formula; space group; case; functional; remark; result
K3MnCrO8; R3m; O_i, assuming phase equilibrium with the bulk decomposition products; r2SCAN with HSE06 band edges; -; "formation energy at the VBM for charge state +2 0.31 eV; formation energy at the VBM for charge state +1 0.17 eV; formation energy at the VBM for charge state 0 1.06 eV; formation energy at the VBM for charge state -1 3.73 eV"
NaErS2; R-3m; Er on Na's site, in the growth that favours it most; r2SCAN with HSE06 band edges; further charges may be stable; "formation energy at the VBM for charge state +2 -5.23 eV; formation energy at the VBM for charge state +1 -2.18 eV; formation energy at the VBM for charge state 0 1.03 eV"